PbPtTeO6 (P-31c) by r2SCAN → distance to the next valence band 0.03 eV
Ge3S12Sm4 (R3c) by r2SCAN → distance to the next valence band 0.00 eV
Cl2Cu2FrI (P21/m) by r2SCAN+rVV10 → distance to the next valence band 0.11 eV
Rb2Tl3NpO6 (C2/m) by r2SCAN → distance to the next valence band 0.52 eV
La2Cu2O2TeS (P4mm) by r2SCAN → distance to the next valence band 0.00 eV
H5RhSr (Pbcm) by r2SCAN → distance to the next valence band 0.00 eV
B2O6SnZn (R-3) by r2SCAN → distance to the next valence band 0.23 eV
GeMg6Pb2 (Immm) by r2SCAN → distance to the next valence band 0.00 eV
RbInMo2O8 (P-3m1) by r2SCAN → distance to the next valence band 0.00 eV
C10H18O2 (P21) by r2SCAN+rVV10 → distance to the next valence band 0.00 eV
Sr2PtBr8 (C2/m) by r2SCAN+rVV10 → distance to the next valence band 0.00 eV
Br5CsK2Mg (Immm) by r2SCAN+rVV10 → distance to the next valence band 0.06 eV
C2H10MgN8O4 (P21/c) by r2SCAN+rVV10 → distance to the next valence band 0.00 eV
C3H10N10O (P-1) by r2SCAN+rVV10 → distance to the next valence band 0.09 eV
Mg3HgPo4 (P-43m) by r2SCAN+rVV10 → distance to the next valence band 0.00 eV
Be3O4Zn (I-42m) by r2SCAN → distance to the next valence band 0.00 eV